Computed values

phonons alone in r2SCAN, at 300 K run on CaNiBN (P4/nmm) finished: electron mean free path λ at room temperature (r2SCAN) = 10.6 nm
phonons alone in r2SCAN, at 300 K run on Sc3MgIr2 (P4/mmm) finished: electron mean free path λ at room temperature (r2SCAN) = 12.7 nm
phonons alone in r2SCAN, at 300 K run on Tm4S3 (R-3m) finished: electron mean free path λ at room temperature (r2SCAN) = 5.4 nm
phonons alone in r2SCAN, at 300 K run on Nb8InC4 (C2/m) finished: electron mean free path λ at room temperature (r2SCAN) = 3.5 nm